DFT results

Within DFT (r2SCAN), Pd3Pt4V (I4/mmm, tetragonal) is found to have a total spin moment of 0.00 μB/formula unit.
Within DFT (r2SCAN), AsC2Ti3 (P-3m1, trigonal) is found to have a net moment per formula unit of 0.00 μB.
Within DFT (r2SCAN), CoPt5 (P4/mmm) (remark: the magnetic order is undecided) is found to have a net magnetic moment per formula unit of 3.80 μB.
CRhV2 (P6_3/mmc, hexagonal) was studied in DFT (r2SCAN), where its magnetic moment equals 0.00 μB per formula unit.